First-principles data

SevenNet-l3i5 (machine-learned potential) gives La$_4$O$_2$Se$_3$S [Pmc2$_1$, No. 26] a volume of the conventional unit cell (Z = 2) of 507.2 Å³.
r2SCAN+U gives double perovskite SFMO [I4/m, No. 87] a volume of the conventional unit cell (Z = 2) of 246.2 Å³.
MS2 predicts that CuGaSe$_2$ [I$\bar{4}$2m, No. 121] has a volume of the conventional unit cell (Z = 4) of 377.6 Å³.
PET-MAD-S 1.6 (machine-learned potential) predicts that KNaPo [P4/nmm, No. 129] has a volume of the conventional unit cell (Z = 2) of 220.1 Å³.